First-principles data

Compound & Method & Interface spacing [Å] \\
\hline
valentinite-structured Sb$_{2}$O$_{3}$(100)/Pt(001) interface & r²SCAN+rVV10 & 2.00 \\